Calculated properties

Boltzmann equation in r2SCAN predicts that LuZnPO (R-3m) has an off-diagonal share of the lattice thermal conductivity at room temperature from r2SCAN Boltzmann transport of 2.94 %, a lattice thermal conductivity anisotropy ratio κ_max/κ_min at room temperature (BTE, r2SCAN) of 1.76, a lattice contribution to the thermal conductivity along the least conducting axis at room temperature, calculated by solving the BTE with the r²SCAN functional of 4.18 W/(m K), an average phonon broadening relative to mode frequency at room temperature from the BTE with the r2SCAN functional of 2.02 % and a mean κ_lat at room temperature obtained by solving the phonon Boltzmann equation with r2SCAN force constants of 6.30 W/(m K).

r2SCAN predicts that NaAg7Cd4Ge4S16 (P1) has a heat of formation of -0.50 eV/atom.